Crystal, Symmetry, Theory, Remark, Result
Ti3MnN, Cmcm, DFT (r2SCAN), -, unit cell volume 273.8 Å³; number of atoms in the cell 20
Cu2InAlO4, P2/m, DFT (PBEsol), -, unit cell volume 94.00 Å³; number of formula units Z 1
GeTiS2Se2, P3m1, DFT (LDA), -, unit cell volume (12 atoms) 235.5 Å³; volume per atom 19.62 Å³
AlCu, C2/m, DFT (PBEsol), -, unit cell volume 210.7 Å³; number of formula units Z 8
Sb6Se4S2Te3, P-1, rev-vdW-DF2, -, unit cell volume (15 atoms) 424.8 Å³; volume per atom 28.32 Å³
Mg4Pd3Zn, R-3m, optPBE-vdW, -, unit cell volume (hexagonal axes) 397.8 Å³; number of atoms in the cell 24
K2CoNiF6, P4/mmm, WC, "doubtful: a missing or small moment may come from starting with too little spin, or none", unit cell volume (10 atoms) 123.8 Å³
Zr2CN, P4mm, SevenNet-l3i5 (machine-learned potential), -, unit cell volume (12 atoms) 153.3 Å³; volume per atom 12.77 Å³
HfNb2TaC4, Pmm2, DFT (PBEsol), -, unit cell volume 90.08 Å³; number of atoms in the cell 8
ErCu2Si2, I4/mmm, DFT (r2SCAN), -, unit cell volume 152.8 Å³; number of atoms in the cell 10
TiBiFeRuO6, R3, WC, -, "unit cell volume (hexagonal axes, 30 atoms) 344.7 Å³"
Sn2Si2CGe3, Pmm2, DFT (LDA), -, unit cell volume 163.1 Å³; number of atoms in the cell 8; volume per atom 20.39 Å³
La2MgCu2, P4/mbm, DFT (r2SCAN), -, unit cell volume (10 atoms) 246.8 Å³
GaTiTaO6, P42nm, DFT (PBEsol), -, unit cell volume 193.3 Å³; number of atoms in the cell 18
YIn2GaO6, P-6m2, DFT (PBE), -, unit cell volume (Z = 1) 135.6 Å³
PtCo2Pd, P4mm, DFT (PBEsol), -, unit cell volume 51.04 Å³; number of formula units Z 1